Computed values

PBE+D3 predicts that rutile MnF2 (P42/mnm) (remark: D3 may have made this false) has a C33 of 154 GPa, a C44 of 25.8 GPa and a C66 of 66.1 GPa. Experimentally, MnF2 (P42/mnm) has a C33 of 162.8 GPa (rutile, single crystal, ultrasonic light diffraction), a C44 of 31.85 GPa (rutile, single crystal, 300 K, ultrasonic velocity) and a C66 of 67.7 GPa (rutile, single crystal, ultrasonic light diffraction). r²SCAN+rVV10 gives rocksalt niobium carbide a C33 of 694 GPa, a C44 of 183 GPa and a C66 of 183 GPa. In the lab, it shows a C44 of 150 GPa (rock salt, single crystal). GGA-PBEsol gives Ir3InAl2 (P4/mmm) a C33 of 300.8 GPa, a C44 of 100.8 GPa, a Poisson's ratio (Hill) of 0.312, a polycrystalline P-wave velocity of 4.978 km s⁻¹, an isotropic aggregate VS of 2.604 km s⁻¹ and an elastic-constant Debye temperature TD of 356.1 K. GGA-PBEsol predicts that AgNi3Ru2 (P4/mmm, #123) has a C33 of 288.5 GPa, a C44 of 125.3 GPa, a Poisson's ratio (Hill) of 0.304, a polycrystalline P-wave velocity of 5.800 km s⁻¹, an isotropic aggregate VS of 3.076 km s⁻¹ and an elastic-constant Debye temperature TD of 441.9 K. rVV10 gives FeCr2O4 (Fd-3m) a C33 of 230 GPa, a C44 of 72.7 GPa and a C66 of 72.7 GPa. Measurements on it find a C44 of 116.7 GPa (chromite, single crystal, 298 K). revPBE+D3 gives pyrite-type NiS2 (Pa-3) (remark: D3 may have made this false) a C33 of 190 GPa, a C44 of 62.0 GPa and a C66 of 62.0 GPa. SCAN gives C54-titanium disilicide a C33 of 427 GPa, a C44 of 76.8 GPa and a C66 of 120 GPa. GGA-PBEsol predicts that Sn3AsO4F3 (R3, #146) has a C33 of 47.95 GPa, a C44 of 14.23 GPa, a Poisson's ratio (Hill) of 0.151, a polycrystalline P-wave velocity of 2.429 km s⁻¹, an isotropic aggregate VS of 1.558 km s⁻¹ and an elastic-constant Debye temperature TD of 194.2 K.